First-principles data

Compound  Space group  Functional  Magnetization μ_0M (r2SCAN) [T]
GaMnPo2  P-3m1  DFT-r2SCAN  0.00